| compound | symmetry | functional | remark | top zone-centre optical mode [cm-1] |
|---|---|---|---|---|
| HfAg5 | P4/mmm | MACE-MPA-0 (machine-learned potential) | without LO-TO splitting | 146 |